First-principles data

1. h-BN, Be_B–Be_B: DFT-HSE06 complex binding energy (isolated defects minus complex) for p-type limit, E_F = E_v 0.63 eV, complex binding energy (isolated defects minus complex) for E_F = E_v + E_g/2 -1.21 eV, complex binding energy (isolated defects minus complex) for n-type limit, E_F = E_c -1.21 eV, complex binding energy (isolated defects minus complex) for neutral pair from neutral constituents 0.61 eV